Simulation summary

compound, space group, system, functional, result, observed
P₃O₄Br, P4/mmm, -, MACE-MPA-0 (machine-learned potential), lowest optical phonon at the zone centre (negative if imaginary) -471.0 cm⁻¹, -
Sc₃RhNi₂, P4/mmm, -, HSE12s, lowest optical phonon at the zone centre (negative if imaginary) 91.65 cm⁻¹, -
Pd3In, Pm-3m, +1% uniaxial strain along [001], DFT (LDA), lowest optical phonon at the zone centre (negative if imaginary) 125.9 cm⁻¹, -
HfWGaC, P-3m1, -, DFT-PBEsol, lowest optical phonon at the zone centre (negative if imaginary) 62.31 cm⁻¹; resistivity from phonons at 300 K (in the basal plane) 28.05 μΩ cm; resistivity from phonons at 300 K (along c) 111.6 μΩ cm; electron-phonon coupling constant λ 0.546; electrons' mean free path at 300 K 6.422 nm, -
SrCuO2, Cmcm, -, DFT-PBEsol, lowest optical phonon at the zone centre (negative if imaginary) 82.97 cm⁻¹, -
ReInAl₂, I4/mmm, lattice parameters set to MnInAl₂ values, DFT-PBEsol, lowest optical phonon at the zone centre (negative if imaginary) 70.61 cm⁻¹, -
SrIrGe2, R-3m, +2.25% biaxial strain in the (0001) plane, PET-OMAD-S (machine-learned potential), lowest optical phonon at the zone centre (negative if imaginary) 68.91 cm⁻¹, -
Zr₈AgAuIn₂, C2/m, (001) in-plane biaxial strain of +1%, DFT-PBEsol, lowest optical phonon at the zone centre (negative if imaginary) 71.44 cm⁻¹, -
Zr₂InN, P6₃/mmc, -, DFT (LDA), lowest optical phonon at the zone centre (negative if imaginary) 68.32 cm⁻¹, -
C15 YIr₂, Fd-3m, -, DFT-HSE06, lowest optical phonon at the zone centre (negative if imaginary) 36.11 cm⁻¹, -
HfPt3B, Pm-3m, on the lattice of HfRh3B, MACE-MPA-0 (machine-learned potential), lowest optical phonon at the zone centre (negative if imaginary) -57.02 cm⁻¹, -
Al₂B₂P₃As, P3m1, -, PET-OMat-S (machine-learned potential), lowest optical phonon at the zone centre (negative if imaginary) 74.69 cm⁻¹, -
KCd4Sb3, P4/mmm, -, DFT (LDA), lowest optical phonon at the zone centre (negative if imaginary) -26.90 cm⁻¹, -
romarchite (SnO), -, -, HSE06+D3(BJ), lowest optical phonon at the zone centre (negative if imaginary) 120.6 cm⁻¹, -
ε-Bi₂O₃, Pccn, (100) in-plane biaxial strain of -1.5%, DFT-PBEsol, lowest optical phonon at the zone centre (negative if imaginary) 29.11 cm⁻¹; mean electronic relative permittivity 5.929; long-wavelength refractive index (mean over directions) 2.435, "unstrained Bi2O3 (monoclinic, P21/c): refractive index 2.45 (at 589 nm, only one index listed)"
open-framework Si (Si24), Cmcm, "+1% biaxial strain in the (010) plane, other dimensions held", GFN1-xTB (tight binding), lowest optical phonon at the zone centre (negative if imaginary) 50.10 cm⁻¹, -
Sn₇Sb, I-42m, lattice parameters set to Sn₇Ge values, DFT-r2SCAN, lowest optical phonon at the zone centre (negative if imaginary) 37.37 cm⁻¹, -
Mo₂Pd₅Ir, Amm2, sheared by +3.38% between the [100] and [001] axes, DFT-r2SCAN, lowest optical phonon at the zone centre (negative if imaginary) 69.34 cm⁻¹, -
InGa2AlP4, P-42m, -, DFT-PBEsol, lowest optical phonon at the zone centre (negative if imaginary) 78.19 cm⁻¹; mean electronic relative permittivity 10.21; long-wavelength refractive index (mean over directions) 3.196, -
BeMg₃SeTe₃, P3m1, -, PET-MAD-S 1.6 (machine-learned potential), lowest optical phonon at the zone centre (negative if imaginary) 32.10 cm⁻¹, -
Be₂SnSiP₄, I-4, (001) in-plane biaxial strain of +1%, DFT-r2SCAN, lowest optical phonon at the zone centre (negative if imaginary) 140.5 cm⁻¹; mean electronic relative permittivity 9.320; long-wavelength refractive index (mean over directions) 3.053, -
Ba₂CuAg, R3m, -, PET-OMat-S (machine-learned potential), lowest optical phonon at the zone centre (negative if imaginary) 50.58 cm⁻¹, -
Rb₂ZnO₂, Ibam, -, r2SCAN+D3(BJ), lowest optical phonon at the zone centre (negative if imaginary) 54.76 cm⁻¹; mean electronic relative permittivity 3.234; long-wavelength refractive index (mean over directions) 1.798, -
rock-salt AgCl, -, uniaxially strained by -0.8% along [111], DFT-r2SCAN, lowest optical phonon at the zone centre (negative if imaginary) 113.6 cm⁻¹; mean electronic relative permittivity 4.527; long-wavelength refractive index (mean over directions) 2.128; birefringence (extraordinary less ordinary index) -0.008, "unstrained AgCl (NaCl type, Fm-3m): electronic permittivity 4.04; unstrained AgCl (cubic, Fm-3m): refractive index 2.071 (293 K)"